First-principles data

DFT (r2SCAN) run on La3Co2Ge4 [C2/m] finished: hull distance = 34 meV/atom, cohesion energy = 4.77 eV atom⁻¹, electronic density of states at the Fermi level N(EF) = 0.52 per eV per atom, Sommerfeld parameter γ from the bare DOS at EF = 11.07 mJ/(mol K²), density = 7.06 g/cm^3
DFT (r2SCAN) run on SrYAu2Ga2 [P-3m1, no. 164] finished: hull distance = 0.0 meV/atom, cohesion energy = 3.90 eV atom⁻¹, electronic density of states at the Fermi level N(EF) = 0.47 per eV per atom, Sommerfeld parameter γ from the bare DOS at EF = 6.66 mJ/(mol K²), density = 8.57 g/cm^3, ΔHf (incl. SOC) = -0.849 eV atom⁻¹